Calculated properties

Compound & Symmetry & Theory & Second-order elastic constant C44 [GPa] & Second-order elastic constant C55 [GPa] & Second-order elastic constant C66 [GPa] \\
\hline
Sc6NiCu5 & Cmmm & DFT (r2SCAN) & 48.0 & 47.8 & 39.4 \\